Computed values

r²SCAN predicts that LuPd3 (space group Pm-3m) has a shear modulus of 56 GPa and an elastic modulus of 149 GPa. r²SCAN predicts that Y2Rh6BC (space group Fm-3m) has a shear modulus of 83.1 GPa, an elastic modulus of 220 GPa, a Poisson ratio (ν) of 0.32, a crystallographic density Dx of 9.41 g/cm3, a hydrostatic bulk modulus of 204 GPa and an AU of 0.29. LDA predicts that GeBi2Te4 (space group R3m) (R3m configuration, 20% heteroatomic pairs) (remark: doubtful: it includes the strain energy of another functional's geometry) has an E_rel (reference: R-3m ordering, 40% unlike pairs) of 15.02 meV per atom. r²SCAN predicts that YPd5Ga7 (space group Imm2) has a DOS at EF of 0.33 per eV per atom. PBEsol predicts that Zn2Hg4Se5Te (space group P3m1) has a c44 of 14.44 GPa, a Voigt-Reuss-Hill Poisson ratio ν_VRH of 0.359, a polycrystalline longitudinal sound velocity of 3.146 km s⁻¹, a transverse sound velocity vt of the polycrystalline aggregate of 1.474 km s⁻¹ and an elastic Debye temperature θD of 163.6 K. PBEsol predicts that CrCd3Te4 (space group P-43m) has a density of states N(E) averaged over approximately EF ± 0.2 eV of 0.661 states/eV per atom, an electron spin polarization in an energy window around EF of 100 % and a maximum local spin moment of 3.638 μ_B. r2SCAN+rVV10 predicts that Pbca HfO2(011) on P3121 GeO2(10-10) has a closest atomic contact across the interface of 1.75 Å and an interface dipole barrier of -2.88 eV. r²SCAN gives WNi2Ir (space group I-4m2) a DOS at EF of 0.61 per eV per atom.